Computed values

At the r2SCAN meta-GGA level, Ca(O2)2 (P4/mmm) shows a density of 2.61 g/cm³ and an energy above competing phases of 106 meV/atom.
At the r2SCAN meta-GGA level, colquiriite-type LiCaCoF6 shows a formation energy of -3.0 eV/atom.